{"compound": "LaZnAl3", "space_group": "I-4m2, No. 119", "method": "BEEF-vdW", "conventional cell volume (10 atoms) [Å³]": 209.2}